Computed values

rhombohedral Rh4PbO8 (space group R-3m, #166) by DFT-r2SCAN -> net moment 0.00 μB/formula unit
corundum-type Ti2O3 (space group R-3c, #167) by DFT (LDA) -> net moment 0.00 μB/formula unit
cubic RuMnTaGe (space group F-43m, #216) by DFT-r2SCAN -> net moment 0.00 μB/formula unit
BaYS2 (space group R-3m) by DFT-r2SCAN -> net moment 0.00 μB/formula unit
Cu2NiHfO6 (space group R3) by r2SCAN+U -> net moment 2.0 μB/formula unit
Na2Fe(HPO3)2 (space group Pnma) by r2SCAN+U -> net moment 0.00 μB/formula unit
rhombohedral Lu5Se4 (space group R-3m, #166) by DFT-r2SCAN -> net moment 0.35 μB/formula unit
rhombohedral MoV2HfO6 (space group R3, #146) by DFT-HSE06 (remark: doubtful; other calculations of this phase find no net moment) -> net moment 2.0 μB/formula unit
MgCdSi2As4 (space group P2221) by r2SCAN+rVV10 -> net moment 0.00 μB/formula unit
tetragonal AlFeLa2O6 (space group P4/mmm, #123) by WC (remark: another spin order may be lower) -> net moment 3.96 μB/formula unit
Y2PtTe3 (space group P3m1) by DFT-PBE -> net moment 0.00 μB/formula unit
rhombohedral TiCaO2 (space group R-3m, #166) by r2SCAN+U -> net moment 0.00 μB/formula unit